Formula  Space group  Method  Result
Rb2SiTe2Se  C2/m  r2SCAN+SOC  valence-band spin splitting Δv 0.00 meV; k-linear spin-splitting coefficient of the valence band 0.00 eV Å; CB spin splitting 0.00 meV; conduction-band spin-splitting coefficient α 0.00 eV Å
LaAs3O9  No. 63  r2SCAN+SOC  valence-band spin splitting Δv 0.00 meV; k-linear spin-splitting coefficient of the valence band 0.00 eV Å; CB spin splitting 0.00 meV; conduction-band spin-splitting coefficient α 0.00 eV Å
Hg2AgI  No. 160  r2SCAN+SOC  valence-band spin splitting Δv 0.00 meV; CB spin splitting 190 meV
Ti5La4Ca2O18  No. 166  r2SCAN+SOC  valence-band spin splitting Δv 0.00 meV; k-linear spin-splitting coefficient of the valence band 0.00 eV Å; CB spin splitting 0.00 meV; conduction-band spin-splitting coefficient α 0.00 eV Å
CdLi2P4O12  No. 62  r2SCAN+SOC  valence-band spin splitting Δv 0.00 meV; k-linear spin-splitting coefficient of the valence band 0.00 eV Å; CB spin splitting 0.00 meV; conduction-band spin-splitting coefficient α 0.00 eV Å
C3H13Cl2N3OPt  No. 2  r2SCAN+SOC  valence-band spin splitting Δv 0.00 meV; k-linear spin-splitting coefficient of the valence band 0.00 eV Å; CB spin splitting 0.00 meV; conduction-band spin-splitting coefficient α 0.00 eV Å
Rb3InOS2  C2/m  r2SCAN+SOC  valence-band spin splitting Δv 0.00 meV; k-linear spin-splitting coefficient of the valence band 0.00 eV Å; CB spin splitting 0.00 meV; conduction-band spin-splitting coefficient α 0.00 eV Å
InBiBa2O6  No. 225  r2SCAN+SOC  valence-band spin splitting Δv 0.00 meV; k-linear spin-splitting coefficient of the valence band 0.00 eV Å; CB spin splitting 0.00 meV; conduction-band spin-splitting coefficient α 0.00 eV Å
Ti2MgCaO6  No. 146  r2SCAN+SOC  valence-band spin splitting Δv 5 meV; CB spin splitting 5 meV
RbS2IO8  No. 12  r2SCAN+SOC  valence-band spin splitting Δv 0.00 meV; k-linear spin-splitting coefficient of the valence band 0.00 eV Å; CB spin splitting 0.00 meV; conduction-band spin-splitting coefficient α 0.00 eV Å
V3LaBa2O11  No. 14  r2SCAN+SOC  valence-band spin splitting Δv 0.00 meV; k-linear spin-splitting coefficient of the valence band 0.00 eV Å; CB spin splitting 0.00 meV; conduction-band spin-splitting coefficient α 0.00 eV Å
K-phase YSiO2N  No. 15  r2SCAN+SOC  valence-band spin splitting Δv 0.00 meV; k-linear spin-splitting coefficient of the valence band 0.00 eV Å; CB spin splitting 0.00 meV; conduction-band spin-splitting coefficient α 0.00 eV Å